First-principles data

crystal  symmetry  functional  remark  result
Y2TiNiCu2Al3  Amm2  PBEsol  -  cell volume V (18 atoms) 305.4 Å³
HgPbSSe  Pmm2  SevenNet-0 (machine-learned potential)  -  conventional cell volume (Z = 1) 132.0 Å³
BaCa3Se4  P4/mmm  SG4  -  unit cell volume 225.4 Å³; number of atoms in the cell 8
Ru2Ir2Co  R3m  PBEsol  -  unit cell volume (hexagonal axes) 197.2 Å³; number of formula units Z 3; volume per atom 13.15 Å³
ordered Sr2Hf0.5Zr0.5SnO6  I4/m  MACE-MPA-0+D3(BJ) (machine-learned potential)  -  unit cell volume (40 atoms) 547.5 Å³; volume per atom 13.69 Å³
Ba2LaO3  Immm  SevenNet-0 (machine-learned potential)  -  unit cell volume 245.9 Å³; number of formula units Z 2
Ag3AuCd2O8  P-1  MACE-MPA-0 (machine-learned potential)  -  cell volume V 183.5 Å³; number of atoms in the cell 14
Hf2TaSSe5  Cm  r2SCAN+D3(BJ)  -  unit-cell volume (Z = 2) 424.0 Å³
Hf3Pd2In3  P-62m  r²SCAN  -  unit cell volume 159.4 Å³; number of atoms in the cell 8
VWRu  P4/nmm  r²SCAN  -  unit cell volume (6 atoms) 85.86 Å³
W4S4Te3Se  Cm  PET-MAD-S 1.6+D3(BJ) (machine-learned potential)  -  volume of the unit cell 501.6 Å³; number of atoms in the cell 24; volume per atom 20.90 Å³
BaSnN2  I-42d  PET-OMat-S (machine-learned potential)  -  unit-cell volume (Z = 4) 308.3 Å³
AgSn2Sb  R3m  PBEsol  -  unit-cell volume (hexagonal axes, Z = 3) 312.3 Å³; volume per atom 26.03 Å³
CdSn3Zn2O6  P4mm  r2SCAN+rVV10  -  unit cell volume (Z = 1) 199.8 Å³
In2AlO4  P21/m  r²SCAN  -  unit cell volume 358.7 Å³; number of atoms in the cell 28
AgMg2GaTe4  I-42m  optPBE-vdW  -  conventional cell volume (16 atoms) 532.7 Å³
CSi5  C2/m  PBEsol  -  cell volume V (24 atoms) 394.0 Å³
CuAl2-type Ta2Ni  -  r²SCAN  -  unit cell volume 185.9 Å³; number of atoms in the cell 12
Mg4As2N  I4/mmm  r²SCAN  -  cell volume 234.4 Å³; number of atoms in the cell 14; volume per atom 16.75 Å³
CaYCo2Ge2  C2/m  r²SCAN  doubtful: it relaxed to a cell whose proportions differ from the given one's by over 8%  volume of the unit cell 228.2 Å³; number of formula units Z 2
Mn3Hf2N5  R-3m  r²SCAN  -  conventional cell volume (hexagonal axes, 30 atoms) 332.4 Å³
AlNbO4  P21  SevenNet-0 (machine-learned potential)  -  unit-cell volume (Z = 2) 143.5 Å³
Pm2GaSbO7  Imma  r²SCAN  -  volume of the conventional unit cell 558.4 Å³; number of formula units Z 4
Hg2PCl2  C2/m  MACE-MPA-0 (machine-learned potential)  -  cell volume V 513.8 Å³; number of formula units Z 4